First-principles data

We ran TM on LaC3O6H3 (space group R3m) and found that its volume of the unit cell (hexagonal axes, 39 atoms) is 410.7 Å³ and its volume per atom is 10.53 Å³.